{"formula": "Pd7InSi2", "sg": "I4/mmm, tetragonal", "xc": "r²SCAN", "absorptive part of the interband relative permittivity at 0.5 eV": 100, "absorptive part of the interband relative permittivity at 0.75 eV": 43, "absorptive part of the interband relative permittivity at 1 eV": 26, "absorptive part of the interband relative permittivity at 1.25 eV": 26, "absorptive part of the interband relative permittivity at 1.5 eV": 27, "absorptive part of the interband relative permittivity at 2 eV": 18}
{"formula": "NiIrSn2", "sg": "P-3m1", "xc": "r²SCAN", "absorptive part of the interband relative permittivity at 0.5 eV": 15, "absorptive part of the interband relative permittivity at 0.75 eV": 11, "absorptive part of the interband relative permittivity at 1 eV": 25, "absorptive part of the interband relative permittivity at 1.25 eV": 22, "absorptive part of the interband relative permittivity at 1.5 eV": 19, "absorptive part of the interband relative permittivity at 2 eV": 13}
{"formula": "Mg3Cu4Al7", "sg": "C2/m, monoclinic", "xc": "r²SCAN", "absorptive part of the interband relative permittivity at 3 eV": 13, "absorptive part of the interband relative permittivity at 5 eV": 3.6}
{"formula": "MnNi2InN", "sg": "P4/mmm", "xc": "r²SCAN", "absorptive part of the interband relative permittivity at 3 eV": 15, "absorptive part of the interband relative permittivity at 5 eV": 9.0}